r2SCAN+U run on CsPuCl₅ [No. 71] finished: Pu atomic magnetic moment μ(Pu) = 3.84 μ_B
r2SCAN run on Na₃Gd(PO₄)₂ [No. 2] finished: Gd atomic magnetic moment μ(Gd) = 6.87 μ_B
r2SCAN+U run on Mn(CO3)2 [P21/c] finished: Mn atomic magnetic moment μ(Mn) = 2.70 μ_B
r2SCAN run on CoIr5Ga4 [P4/mmm] finished: Co atomic magnetic moment μ(Co) = 2.15 μ_B
r2SCAN run on V₃NiP₄ [No. 6] finished: Ni atomic magnetic moment μ(Ni) = 0.05 μ_B
r2SCAN+U run on Ra₂Cu₃O₄Cl₂ [No. 139] finished: O atomic magnetic moment μ(O) = 0.08 μ_B
r2SCAN run on RhPd₂Pt₆ [No. 12] finished: Rh atomic magnetic moment μ(Rh) = 1.26 μ_B, Pd atomic magnetic moment μ(Pd) = 0.44 μ_B
r2SCAN+U run on RbCeCr₂O₈ [No. 12] finished: Ce atomic magnetic moment μ(Ce) = 0.88 μ_B, Cr atomic magnetic moment μ(Cr) = 0.04 μ_B
r2SCAN+rVV10 run on U2S3I2 [C2/m] finished: U atomic magnetic moment μ(U) = 1.91 μ_B, I atomic magnetic moment μ(I) = -0.05 μ_B
r2SCAN+U run on LiMnFeO4 [Imma] finished: Mn atomic magnetic moment μ(Mn) = -2.65 μ_B, Fe atomic magnetic moment μ(Fe) = 3.98 μ_B
r2SCAN run on La3RhO7 [Cmcm] finished: Rh atomic magnetic moment μ(Rh) = 0.89 μ_B
r2SCAN+rVV10 run on CuCd₂Cl₆ [No. 12] finished: Cu atomic magnetic moment μ(Cu) = 0.61 μ_B